First-principles data

We ran r2SCAN+rVV10 on LiSb3O4Cl2 [Amm2] and found that its unit cell volume is 323.8 Å³, its number of atoms in the cell is 20 and its volume per atom is 16.19 Å³.
When the Ni-Au-Sn compound NiAu2Sn4 [C2/m] is calculated with GGA-PBEsol, the unit cell volume is 299.5 Å³, the number of atoms in the cell is 14 and the volume per atom is 21.39 Å³.
We ran r²SCAN on the La-Pd-Au compound LaPd3Au9 [C2/m] and found that its unit cell volume (Z = 2) is 484.4 Å³.
We ran r2SCAN+rVV10 on BiRhBr6 (bismuth rhodium bromide) [C2] and found that its unit cell volume is 492.2 Å³ and its number of atoms in the cell is 16.
We ran GGA-PBEsol on BaGa4Sn [P3m1] and found that its unit cell volume (Z = 1) is 140.7 Å³.
We ran GGA-PBEsol on Au2ZnGeS4 [I-42m] and found that its unit cell volume (16 atoms) is 334.5 Å³ and its volume per atom is 20.91 Å³.
We ran PET-MAD-S 1.6 (machine-learned potential) on PtPdSi2 (platinum palladium silicide) [Pmc21] and found that its unit cell volume (Z = 2) is 119.5 Å³.
When cuprous aluminate [P4mm] is calculated with PBEsol+U (remark: doubtful), the unit cell volume (Z = 1) is 41.13 Å³.